First-principles data

DFT-r2SCAN predicts that CePt2Si2 (P4/nmm, no. 129) has a B_0 of 151 GPa.